Crystal	Space group	System	Theory	Remark	Result
LaRbCs₂Cl₆	C2/m, No. 12	-	r2SCAN+rVV10	-	energy above hull 45 meV/atom; cohesive energy 3.98 eV/atom; density 3.11 g/cm³
Ru₇Ba₂O₁₈	P-1, No. 2	-	r²SCAN	-	mean on site force constant (Ba) 74 N/m; mean on site force constant (Ru) 485 N/m; mean on site force constant (O) 207 N/m
ScSr₂F₇	P2₁/c, No. 14	-	r²SCAN	-	mean phonon frequency (Sr) 142 cm-1; mean phonon frequency (Sc) 308 cm-1; mean phonon frequency (F) 277 cm-1
BiCa₄SbS	I4mm, No. 107	-	r2SCAN+SOC	The undoped crystal's own electrons and holes change the coefficient by 10 μV/K or more up to 10¹⁸ per cm³ at 900 K, and the second set's often at heavier doping and lower temperature too. Those values hang on the gap, and on giving electrons and holes the same relaxation time. r2SCAN usually makes a gap too narrow	undoped Seebeck coefficient (a, 600 K) -180 μV/K; undoped Seebeck coefficient (a, 900 K) -96 μV/K; undoped Seebeck coefficient (c, 600 K) 615 μV/K; undoped Seebeck coefficient (c, 900 K) 452 μV/K
MoCrSe₂S₂	P-6m2, No. 187	-	r2SCAN+rVV10	-	mean phonon frequency 242 cm-1; Debye temperature of the mean phonon frequency 465 K; widest phonon gap 46 cm-1; zero point energy 45.1 meV/atom; isochoric specific heat at 298 K 0.356 J/(g K)
aluminium oxide	Pna2₁, No. 33	conduction-band electrons	r2SCAN+SOC	-	Seebeck coefficient at 600 K (doping 1e+18 per cm³) -463 μV/K; Seebeck coefficient at 600 K (doping 1e+19 per cm³) -268 μV/K; Seebeck coefficient at 600 K (doping 1e+20 per cm³) -102 μV/K
Nb₂SeS	Fmm2, No. 42	-	LDA	doubtful: it includes the strain energy of another functional's geometry	formation energy -0.91 eV/atom
Cu₂La₅Ge	I4/mcm, No. 140	-	r²SCAN	-	field gradient Vzz (Cu) -3.89 ×10²¹ V/m²; field gradient's asymmetry (Cu) 0.41; quadrupole coupling size (Cu) 20.7 MHz; highest NQR line (Cu) 10.6 MHz; field gradient Vzz (Ge) -5.64 ×10²¹ V/m²; field gradient's asymmetry (Ge) 0.00
LaH₂(111)/Mg(0001)	-	-	r2SCAN+rVV10	-	work of separation 1.08 J/m²; shortest distance across 2.10 Å; contact potential -1.24 eV
GaCrV	C2/m, No. 12	-	r²SCAN	-	field gradient Vzz (V) -0.81 ×10²¹ V/m²; field gradient's asymmetry (V) 0.03; quadrupole coupling size (V) 1.02 MHz; highest NQR line (V) 0.219 MHz; field gradient Vzz (Cr) 1.13 ×10²¹ V/m²; field gradient's asymmetry (Cr) 0.87
PtY₈As₃Te₄	R-3m, No. 166	-	r2SCAN+rVV10	-	plasma frequency 2.13 eV; rms Fermi velocity 3.52 ×10⁵ m/s; resistivity times mean free path 41.6 ×10⁻¹⁶ Ω m²; lowest plasma frequency 2.08 eV; highest plasma frequency 2.23 eV; resistivity times mean free path along best axis 37.3 ×10⁻¹⁶ Ω m²
Cu₂C₃N₃H₅I₂	P-1, No. 2	-	r2SCAN+rVV10	-	calculated least direct gap 2.22 eV; calculated band gap with spin-orbit coupling 2.14 eV